{"compound": "tetragonal AuNb₇", "space_group": "P4/mmm, #123", "method": "LDA", "calculated bandgap energy [eV]": 0.00}
{"compound": "monoclinic CCPS", "space_group": "P2₁/c, #14", "method": "r2SCAN+rVV10", "calculated bandgap energy [eV]": 1.47}
{"compound": "monoclinic AuSb", "space_group": "P2₁/m, #11", "method": "HSE06", "calculated bandgap energy [eV]": 0.00}
{"compound": "rhombohedral Br₆CaK₂Sn", "space_group": "R3, #146", "method": "HSE06", "calculated bandgap energy [eV]": 4.11}
{"compound": "K2Ga2As2O7", "space_group": "P-3m1", "method": "HSE06", "calculated bandgap energy [eV]": 5.49}
{"compound": "monoclinic C₆H₁₆N₆O₆", "space_group": "P2₁/c, #14", "method": "r2SCAN+rVV10", "calculated bandgap energy [eV]": 3.27}
{"compound": "orthorhombic Ge₁₇Se₃", "space_group": "Pmma, #51", "method": "HSE06", "calculated bandgap energy [eV]": 0.26}
{"compound": "rhombohedral C₄F₆", "space_group": "R3̄m, #166", "system": "+3% (0001) biaxial strain", "method": "r2SCAN", "calculated bandgap energy [eV]": 6.60}